Calculated properties

AgGa6Br6Cl5 (P1)
functional: r2SCAN+rVV10
total spin moment: 0.00 μB per formula unit

Rb₂Sn₃O₇ (P1̄)
functional: DFT (r2SCAN)
net magnetic moment: 0.00 μB/formula unit

Rb₃CrTe₄ (I4̄3m)
functional: DFT (r2SCAN)
remark: another spin order may be lower
magnetic moment: 1.00 μB/formula unit

Au₂Se (P4/nmm)
functional: r2SCAN+rVV10
magnetic moment per formula unit: 0.00 μB

La3CdO (Pm-3m)
functional: DFT (r2SCAN)
total magnetic moment per formula unit: 0.00 μB

AgHg₂GaSe₄ (I4̄)
functional: r2SCAN+rVV10
total spin moment per formula unit: 0.00 μB

CsEuMgTe₃ (Cmcm)
functional: r2SCAN+rVV10
net magnetic moment: 0.00 μB/formula unit

Sc₃B₄O (Imm2)
functional: DFT (r2SCAN)
magnetic moment per formula unit: 0.00 μB

FeGaF₆ (R3̄)
functional: r2SCAN+U
total magnetization: 0.00 μB per formula unit

Sc₃₃GeN₃₁ (P4mm)
functional: DFT (r2SCAN)
total spin moment: 0.98 μB/formula unit

Sn₂NiF₆ (P3̄)
functional: LDA+U
remark: other calculations of this phase find no net moment
net magnetic moment: 2.00 μB per formula unit

wakefieldite-(Nd) (neodymium vanadate)
functional: hybrid DFT (HSE06)
remark: 4f moments left out
magnetic moment: 0.00 μB/formula unit